Simulation summary

LaPt4Zn6 in No. 187; DFT (r2SCAN); unit cell volume (Z = 1) 186.1 Å³
ZrPtGe in F-43m; DFT (LDA); unit cell volume (12 atoms) 225.7 Å³
YAgSe2 in No. 113; SCAN+rVV10; unit cell volume (Z = 2) 192.9 Å³
MnFe3Pd3Ni in No. 25; DFT-PBEsol; unit cell volume (Z = 1) 102.7 Å³
Cs2La2TeSe3 in No. 156; DFT-PBEsol; unit cell volume 291.2 Å³; number of atoms in the cell 8
MnBe4Al in No. 216; DFT (r2SCAN); unit cell volume (24 atoms) 229.9 Å³
SrVF6 in No. 166; GAM; unit cell volume (hexagonal axes, Z = 3) 320.3 Å³
cubic scandia in No. 206; rVV10; unit cell volume (Z = 16) 975.2 Å³; volume per atom 12.19 Å³
NiCr3O6 in No. 166; r2SCAN+U; unit cell volume (hexagonal axes, Z = 3) 315.6 Å³
Cs2LiLuF6 in No. 225; DFT (r2SCAN); unit cell volume 673.2 Å³; number of atoms in the cell 40
2H-tungsten disulfide in No. 194; MACE-MPA-0+D3(BJ) (machine-learned potential); unit cell volume (6 atoms) 107.6 Å³
TiMoS4 in Pm; PBE+D3(BJ); unit cell volume (6 atoms) 103.9 Å³; volume per atom 17.32 Å³